Simulation summary

Q: What does dielectric-dependent PBE0 give for amorphous Al<sub>0.8</sub>Sc<sub>0.2</sub>O<sub>0.91</sub>N<sub>0.39</sub> in contact with GaN (remark: a learned potential made the glass)?
A: The theoretical insulator gap is 5.23 eV.

Task: estimate the dielectric-dependent PBE0 result for amorphous Ga<sub>0.8</sub>Zn<sub>0.2</sub>O<sub>1.4</sub> in contact with GaN (remark: a learned potential made the glass).
Answer: theoretical insulator gap 4.640 eV

Q: What does dielectric-dependent PBE0 give for amorphous Ta<sub>0.6</sub>La<sub>0.4</sub>O<sub>2.1</sub> in contact with Si (remark: a learned potential made the glass; this method failed its lab check)?
A: The theoretical insulator gap is 5.866 eV.

Task: estimate the dielectric-dependent PBE0 result for amorphous Ti<sub>0.8</sub>Be<sub>0.2</sub>O<sub>1.8</sub> in contact with 4H-SiC (remark: a learned potential made the glass).
Answer: theoretical insulator gap 4.791 eV